According to MACE-MPA-0 (machine-learned potential), InAl5 (space group P2/m) has a conventional cell volume (6 atoms) of 108.6 Å³.
According to SevenNet-0 (machine-learned potential), Zr2CO (space group R-3m) has a volume of the conventional unit cell (hexagonal axes, 12 atoms) of 153.0 Å³.